NaLi3U2Se6 (space group #12) | r2SCAN | energy above hull (E$_{hull}$): 42 meV atom⁻¹ | cohesive energy: 4.16 eV atom⁻¹ | DOS(E$_{F}$): 0.34 per eV per atom | bare linear specific-heat coefficient γ$_{b}$: 9.6 mJ/(mol K²) | calculated density: 5.80 g cm⁻³ | spin-orbit-corrected formation energy per atom: -1.500 eV atom⁻¹
Ba$_{2}$PdGa$_{2}$ (space group C2/m, #12) | r2SCAN | energy above hull (E$_{hull}$): 74 meV atom⁻¹ | cohesive energy: 3.31 eV atom⁻¹ | DOS(E$_{F}$): 0.69 per eV per atom | bare linear specific-heat coefficient γ$_{b}$: 8.20 mJ/(mol K²) | calculated density: 5.89 g cm⁻³
Zr$_{4}$Nb$_{2}$Ge$_{3}$C$_{3}$ (space group C2/c, #15) | r2SCAN | energy above hull (E$_{hull}$): 36 meV atom⁻¹ | cohesive energy: 6.65 eV atom⁻¹ | DOS(E$_{F}$): 0.39 per eV per atom | bare linear specific-heat coefficient γ$_{b}$: 11.2 mJ/(mol K²) | calculated density: 7.09 g cm⁻³
Ca2Ir2GaGe3 (space group Cm) | r2SCAN | energy above hull (E$_{hull}$): 53 meV atom⁻¹ | cohesive energy: 4.75 eV atom⁻¹ | DOS(E$_{F}$): 0.38 per eV per atom | bare linear specific-heat coefficient γ$_{b}$: 7.12 mJ/(mol K²) | calculated density: 8.26 g cm⁻³ | spin-orbit-corrected formation energy per atom: -0.634 eV atom⁻¹
AcSiI (space group P-3m1, #164) | r2SCAN+rVV10 | energy above hull (E$_{hull}$): 2 meV atom⁻¹ | cohesive energy: 4.58 eV atom⁻¹ | DOS(E$_{F}$): 0.32 per eV per atom | bare linear specific-heat coefficient γ$_{b}$: 2.22 mJ/(mol K²) | calculated density: 6.40 g cm⁻³ | spin-orbit-corrected formation energy per atom: -1.197 eV atom⁻¹
TaNbCo (space group Fmmm) | r2SCAN | energy above hull (E$_{hull}$): 0.0 meV atom⁻¹ | cohesive energy: 6.51 eV atom⁻¹ | DOS(E$_{F}$): 0.79 per eV per atom | bare linear specific-heat coefficient γ$_{b}$: 5.58 mJ/(mol K²) | calculated density: 12 g cm⁻³ | spin-orbit-corrected formation energy per atom: -0.145 eV atom⁻¹
Ba$_{2}$Pd$_{4}$Zn$_{3}$Ga (space group P-4m2, #115) | r2SCAN | energy above hull (E$_{hull}$): 49 meV atom⁻¹ | cohesive energy: 3.35 eV atom⁻¹ | DOS(E$_{F}$): 0.47 per eV per atom | bare linear specific-heat coefficient γ$_{b}$: 11.0 mJ/(mol K²) | calculated density: 7.63 g cm⁻³
CaRu$_{2}$GeC (space group Cmcm, #63) | r2SCAN | energy above hull (E$_{hull}$): 49 meV atom⁻¹ | cohesive energy: 5.59 eV atom⁻¹ | DOS(E$_{F}$): 0.71 per eV per atom | bare linear specific-heat coefficient γ$_{b}$: 8.40 mJ/(mol K²) | calculated density: 6.90 g cm⁻³
ScHfGa$_{2}$ (space group P4/mmm, #123) | r2SCAN | energy above hull (E$_{hull}$): 108 meV atom⁻¹ | cohesive energy: 4.55 eV atom⁻¹ | DOS(E$_{F}$): 0.63 per eV per atom | bare linear specific-heat coefficient γ$_{b}$: 5.88 mJ/(mol K²) | calculated density: 8.24 g cm⁻³ | spin-orbit-corrected formation energy per atom: -0.535 eV atom⁻¹
Sc$_{4}$IrAg$_{3}$ (space group P4/mmm, #123) | r2SCAN | energy above hull (E$_{hull}$): 27 meV atom⁻¹ | cohesive energy: 4.46 eV atom⁻¹ | DOS(E$_{F}$): 0.72 per eV per atom | bare linear specific-heat coefficient γ$_{b}$: 13.68 mJ/(mol K²) | calculated density: 7.59 g cm⁻³ | spin-orbit-corrected formation energy per atom: -0.475 eV atom⁻¹
Sr$_{2}$RuPt$_{3}$Ge$_{4}$ (space group P-4m2, #115) | r2SCAN | energy above hull (E$_{hull}$): 0.0 meV atom⁻¹ | cohesive energy: 5.04 eV atom⁻¹ | DOS(E$_{F}$): 0.40 per eV per atom | bare linear specific-heat coefficient γ$_{b}$: 9.4 mJ/(mol K²) | calculated density: 9.92 g cm⁻³ | spin-orbit-corrected formation energy per atom: -0.779 eV atom⁻¹
Sr2MgAu4Si3 (space group P-4m2) | r2SCAN | energy above hull (E$_{hull}$): 41 meV atom⁻¹ | cohesive energy: 3.87 eV atom⁻¹ | DOS(E$_{F}$): 0.42 per eV per atom | bare linear specific-heat coefficient γ$_{b}$: 10.0 mJ/(mol K²) | calculated density: 8.66 g cm⁻³ | spin-orbit-corrected formation energy per atom: -0.598 eV atom⁻¹